{"compound": "Y6NiIr", "space_group": "Pmc21", "method": "r2SCAN", "average Bader volume of Y [Å3]": 23.6, "average Bader volume of Ni [Å3]": 34.3, "average Bader volume of Ir [Å3]": 40.2}
{"compound": "In3Ga2Sn3", "space_group": "P-1", "method": "r2SCAN", "average Bader volume of In [Å3]": 26.0, "average Bader volume of Ga [Å3]": 20.3, "average Bader volume of Sn [Å3]": 28.9}
{"compound": "Fe3Co5", "space_group": "Amm2", "method": "r2SCAN", "average Bader volume of Fe [Å3]": 11.0, "average Bader volume of Co [Å3]": 11.4}
{"compound": "SrGeRuO6", "space_group": "P-31c", "method": "r2SCAN", "average Bader volume of Sr [Å3]": 17.7, "average Bader volume of Ge [Å3]": 6.1, "average Bader volume of Ru [Å3]": 9.5, "average Bader volume of O [Å3]": 14.4}
{"compound": "Ba2InGaO5", "space_group": "Cmc21", "method": "r2SCAN", "average Bader volume of Ba [Å3]": 22.8, "average Bader volume of In [Å3]": 12.5, "average Bader volume of Ga [Å3]": 9.2, "average Bader volume of O [Å3]": 15.2}
{"compound": "RbAuNpTe3", "space_group": "Cmcm", "method": "r2SCAN+rVV10", "average Bader volume of Rb [Å3]": 28.1, "average Bader volume of Au [Å3]": 26.1, "average Bader volume of Np [Å3]": 21.7, "average Bader volume of Te [Å3]": 41.0}
{"compound": "Ca2Ni3ZnSi4", "space_group": "P-4m2", "method": "r2SCAN", "average Bader volume of Ca [Å3]": 12.5, "average Bader volume of Ni [Å3]": 15.7, "average Bader volume of Zn [Å3]": 14.4, "average Bader volume of Si [Å3]": 17.0}
{"compound": "LaPtCuAl2", "space_group": "P4/nmm", "method": "r2SCAN", "average Bader volume of La [Å3]": 21.6, "average Bader volume of Pt [Å3]": 34.4, "average Bader volume of Cu [Å3]": 21.3, "average Bader volume of Al [Å3]": 9.4}
{"compound": "SrCu", "space_group": "P63/mmc", "method": "r2SCAN+rVV10", "average Bader volume of Sr [Å3]": 34.8, "average Bader volume of Cu [Å3]": 26.4}
{"compound": "Ba4GeAt4", "space_group": "C2/m", "method": "r2SCAN+rVV10", "average Bader volume of Ba [Å3]": 31.5, "average Bader volume of Ge [Å3]": 53.8, "average Bader volume of At [Å3]": 62.4}
{"compound": "CuAl2Br8", "space_group": "C2/m", "method": "r2SCAN+U+rVV10", "average Bader volume of Cu [Å3]": 12.1, "average Bader volume of Al [Å3]": 5.4, "average Bader volume of Br [Å3]": 38.5}
{"compound": "Li2BeSiO4", "space_group": "Pc", "method": "r2SCAN", "average Bader volume of Li [Å3]": 3.0, "average Bader volume of Be [Å3]": 1.4, "average Bader volume of Si [Å3]": 2.8, "average Bader volume of O [Å3]": 15.1}
{"compound": "KLiThS3", "space_group": "Cmcm", "method": "r2SCAN+rVV10", "average Bader volume of K [Å3]": 21.7, "average Bader volume of Li [Å3]": 3.4, "average Bader volume of Th [Å3]": 21.0, "average Bader volume of S [Å3]": 35.1}
{"compound": "ErMgAg", "space_group": "P-62m", "method": "r2SCAN", "average Bader volume of Er [Å3]": 19.5, "average Bader volume of Mg [Å3]": 8.8, "average Bader volume of Ag [Å3]": 40.0}
{"compound": "Sr2NdBiO6", "space_group": "P21/c", "method": "r2SCAN", "average Bader volume of Sr [Å3]": 17.2, "average Bader volume of Nd [Å3]": 16.4, "average Bader volume of Bi [Å3]": 12.5, "average Bader volume of O [Å3]": 15.5}
{"compound": "MgSb2Te4", "space_group": "R-3m", "method": "r2SCAN+rVV10", "average Bader volume of Mg [Å3]": 6.9, "average Bader volume of Sb [Å3]": 25.5, "average Bader volume of Te [Å3]": 40.1}
{"compound": "UI2Br2", "space_group": "C2/c", "method": "r2SCAN+rVV10", "average Bader volume of U [Å3]": 21.1, "average Bader volume of I [Å3]": 51.4, "average Bader volume of Br [Å3]": 38.5}
{"compound": "SrRhPdSb2", "space_group": "P4/nmm", "method": "r2SCAN", "average Bader volume of Sr [Å3]": 19.0, "average Bader volume of Rh [Å3]": 22.4, "average Bader volume of Pd [Å3]": 22.0, "average Bader volume of Sb [Å3]": 25.1}
{"compound": "BaGa2Cl8", "space_group": "P2/c", "method": "r2SCAN+rVV10", "average Bader volume of Ba [Å3]": 26.6, "average Bader volume of Ga [Å3]": 10.8, "average Bader volume of Cl [Å3]": 33.2}
{"compound": "FrLiSO4", "space_group": "Pnma", "method": "r2SCAN", "average Bader volume of Fr [Å3]": 39.9, "average Bader volume of Li [Å3]": 3.0, "average Bader volume of S [Å3]": 3.4, "average Bader volume of O [Å3]": 17.1}
{"compound": "Li4Mn3Cr(PO4)4", "space_group": "Pm", "method": "r2SCAN+U", "average Bader volume of Li [Å3]": 3.2, "average Bader volume of Mn [Å3]": 10.4, "average Bader volume of Cr [Å3]": 10.8, "average Bader volume of P [Å3]": 2.8, "average Bader volume of O [Å3]": 14.7}
{"compound": "AgPdF4", "space_group": "C2/c", "method": "r2SCAN", "average Bader volume of Ag [Å3]": 18.8, "average Bader volume of Pd [Å3]": 12.9, "average Bader volume of F [Å3]": 13.0}
{"compound": "Hf3Fe8Ge", "space_group": "R3m", "method": "r2SCAN", "average Bader volume of Hf [Å3]": 14.0, "average Bader volume of Fe [Å3]": 13.6, "average Bader volume of Ge [Å3]": 18.0}
{"compound": "HfTiNb2", "space_group": "F-43m", "method": "r2SCAN", "average Bader volume of Hf [Å3]": 18.6, "average Bader volume of Ti [Å3]": 13.3, "average Bader volume of Nb [Å3]": 22.0}
{"compound": "Na4Zr2Ge3O12", "space_group": "R-3c", "method": "r2SCAN", "average Bader volume of Na [Å3]": 9.4, "average Bader volume of Zr [Å3]": 10.1, "average Bader volume of Ge [Å3]": 8.1, "average Bader volume of O [Å3]": 17.4}
{"compound": "Sr2B5O9(OH)", "space_group": "P21/c", "method": "r2SCAN", "average Bader volume of Sr [Å3]": 16.9, "average Bader volume of H [Å3]": 3.4, "average Bader volume of B [Å3]": 1.4, "average Bader volume of O [Å3]": 14.8}
{"compound": "K2Li2USe4", "space_group": "C2/m", "method": "r2SCAN+rVV10", "average Bader volume of K [Å3]": 22.1, "average Bader volume of Li [Å3]": 3.6, "average Bader volume of U [Å3]": 20.9, "average Bader volume of Se [Å3]": 40.1}
{"compound": "V2W3", "space_group": "P-1", "method": "r2SCAN", "average Bader volume of V [Å3]": 10.6, "average Bader volume of W [Å3]": 17.6}
{"compound": "Sr2MnHfS5", "space_group": "Cmc21", "method": "r2SCAN", "average Bader volume of Sr [Å3]": 18.7, "average Bader volume of Mn [Å3]": 13.1, "average Bader volume of Hf [Å3]": 12.5, "average Bader volume of S [Å3]": 29.2}
{"compound": "Rb2Na2GeS4", "space_group": "C2/c", "method": "r2SCAN+rVV10", "average Bader volume of Rb [Å3]": 29.7, "average Bader volume of Na [Å3]": 10.3, "average Bader volume of Ge [Å3]": 12.9, "average Bader volume of S [Å3]": 38.4}
{"compound": "YSc", "space_group": "Pnma", "method": "r2SCAN", "average Bader volume of Y [Å3]": 27.1, "average Bader volume of Sc [Å3]": 31.3}
{"compound": "Sr2Ti2As2OF2", "space_group": "I4/mmm", "method": "r2SCAN", "average Bader volume of Sr [Å3]": 17.4, "average Bader volume of Ti [Å3]": 10.0, "average Bader volume of As [Å3]": 32.3, "average Bader volume of O [Å3]": 12.4, "average Bader volume of F [Å3]": 14.1}